First-principles data

SbAsS3 [P21/c]; r²SCAN+rVV10; unit cell volume (20 atoms): 497.4 Å³; volume per atom: 24.87 Å³
AgBa2O4 [No. 69]; GGA-PBEsol; unit cell volume: 439.7 Å³; number of formula units Z: 4